Computed values

With r²SCAN+rVV10, we obtain for Ga2 Te3 (Imm2, No. 44) a heat capacity at constant volume (50 K) of 56.5 J/(mol K), a heat capacity at constant volume (100 K) of 93.0 J/(mol K), a heat capacity at constant volume (200 K) of 114.5 J/(mol K), a heat capacity at constant volume (298 K) of 120.0 J/(mol K), a heat capacity at constant volume (600 K) of 123.5 J/(mol K) and a heat capacity at constant volume (1000 K) of 124.5 J/(mol K). Experiment gives Ga2 Te3 (F-43m) a heat capacity of 129.58 J/(mol K) (298 K).
Calculations on Ba2 Cu2 Hf1 S5 (C2/m, No. 12) with r2SCAN meta-GGA yield a heat capacity at constant volume (50 K) of 83 J/(mol K), a heat capacity at constant volume (100 K) of 156 J/(mol K), a heat capacity at constant volume (200 K) of 215 J/(mol K), a heat capacity at constant volume (298 K) of 233 J/(mol K), a heat capacity at constant volume (600 K) of 245 J/(mol K) and a heat capacity at constant volume (1000 K) of 248 J/(mol K).
Calculations on Li4 O7 P2 (P-1, No. 2) with r2SCAN meta-GGA yield a heat capacity at constant volume (50 K) of 22 J/(mol K), a heat capacity at constant volume (100 K) of 68 J/(mol K), a heat capacity at constant volume (200 K) of 153 J/(mol K), a heat capacity at constant volume (298 K) of 208 J/(mol K), a heat capacity at constant volume (600 K) of 280 J/(mol K) and a heat capacity at constant volume (1000 K) of 306 J/(mol K).
With r2SCAN meta-GGA, we obtain for Al1 Ge1 O3 (P-31m, No. 162) a heat capacity at constant volume (50 K) of 5.5 J/(mol K), a heat capacity at constant volume (100 K) of 23.0 J/(mol K), a heat capacity at constant volume (200 K) of 59.5 J/(mol K), a heat capacity at constant volume (298 K) of 84.0 J/(mol K), a heat capacity at constant volume (600 K) of 111.5 J/(mol K) and a heat capacity at constant volume (1000 K) of 119.5 J/(mol K).
Calculations on BaSrMnSe3 (Pnma) with r²SCAN+rVV10 yield a heat capacity at constant volume (50 K) of 65.4 J/(mol K), a heat capacity at constant volume (100 K) of 114.6 J/(mol K), a heat capacity at constant volume (200 K) of 139.2 J/(mol K), a heat capacity at constant volume (298 K) of 144.6 J/(mol K), a heat capacity at constant volume (600 K) of 148.2 J/(mol K) and a heat capacity at constant volume (1000 K) of 149.4 J/(mol K).
With r²SCAN+rVV10, we obtain for CH4N3Rb (Pnma) a heat capacity at constant volume (50 K) of 31.5 J/(mol K), a heat capacity at constant volume (100 K) of 55.8 J/(mol K), a heat capacity at constant volume (200 K) of 79.2 J/(mol K), a heat capacity at constant volume (298 K) of 100.8 J/(mol K), a heat capacity at constant volume (600 K) of 147.6 J/(mol K) and a heat capacity at constant volume (1000 K) of 177.3 J/(mol K).
Calculations on Ag2 Ge1 Hg1 S3 Se1 (Cm, No. 8) with r2SCAN meta-GGA yield a heat capacity at constant volume (50 K) of 81.6 J/(mol K), a heat capacity at constant volume (100 K) of 130.4 J/(mol K), a heat capacity at constant volume (200 K) of 172.8 J/(mol K), a heat capacity at constant volume (298 K) of 186.4 J/(mol K), a heat capacity at constant volume (600 K) of 196.0 J/(mol K) and a heat capacity at constant volume (1000 K) of 198.4 J/(mol K).
Calculations on Ga4 Nb5 (P63/mcm, No. 193) with r2SCAN meta-GGA yield a heat capacity at constant volume (50 K) of 50.4 J/(mol K), a heat capacity at constant volume (100 K) of 131.4 J/(mol K), a heat capacity at constant volume (200 K) of 192.6 J/(mol K), a heat capacity at constant volume (298 K) of 209.7 J/(mol K), a heat capacity at constant volume (600 K) of 220.5 J/(mol K) and a heat capacity at constant volume (1000 K) of 223.2 J/(mol K).